Formula & Space group & Functional & Remark & Result \\
\hline
Sc4Sb3Te & Cmmm & PET-OMat-S (machine-learned potential) & - & volume of the unit cell (Z = 2) 408.7 Å³ \\
trigonal ZnIr$_2$Sn$_2$ & P$\bar{3}$m1 & r2SCAN & - & volume of the unit cell 90.40 Å³; number of atoms in the cell 5; volume per atom 18.08 Å³ \\
rhombohedral Ta$_7$Cr & R$\bar{3}$m & r2SCAN & - & volume of the unit cell (hexagonal axes, 48 atoms) 841.0 Å³; volume per atom 17.52 Å³ \\
tetragonal Cu$_6$FeO$_4$ & P4$_2$/nmc & PBE+U & - & volume of the unit cell 272.4 Å³; number of formula units Z 2 \\
tetragonal Zn$_3$SnSeTe$_3$ & P4/mmm & HSEsol & - & volume of the unit cell (Z = 1) 191.7 Å³ \\
orthorhombic As$_3$InS$_6$ & Cmc2$_1$ & PET-MAD-S 1.6 (machine-learned potential) & - & volume of the unit cell (Z = 4) 1030 Å³ \\
tetragonal BaMgCu & P4/nmm & LDA & doubtful: it relaxed to a cell whose proportions differ from the given one's by over 8% & volume of the unit cell (6 atoms) 157.3 Å³; volume per atom 26.22 Å³ \\
rhombohedral Bi$_2$IrO$_6$ & R3 & r2SCAN & - & volume of the unit cell (hexagonal axes) 405.0 Å³; number of formula units Z 3 \\
double perovskite Sr$_2$ZnTeO$_6$ & I4/m & r2SCAN & - & volume of the unit cell 251.2 Å³; number of atoms in the cell 20 \\
rhombohedral ZnTiMo(PO$_4$)$_3$ & R3c & r2SCAN+U & - & volume of the unit cell (hexagonal axes) 1351 Å³; number of formula units Z 6; volume per atom 12.51 Å³ \\
orthorhombic Sc$_3$Ti & Pmm2 & r2SCAN & - & volume of the unit cell 92.28 Å³; number of atoms in the cell 4 \\
orthorhombic YSc$_2$InN$_4$ & Pmmm & PBEsol & - & volume of the unit cell 98.70 Å³; number of formula units Z 1; volume per atom 12.34 Å³ \\